Computed values

Formula	Symmetry	Theory	Hull distance [meV/atom]	Cohesive energy (E_coh) [eV per atom]	Electronic DOS g(E_F) [per eV per atom]	γ_bare [mJ/(mol K²)]	Calculated density [g cm⁻³]
In5ZnRh2	P42/m, No. 84	r²SCAN	0.0	3.44	0.45	8.48	8.18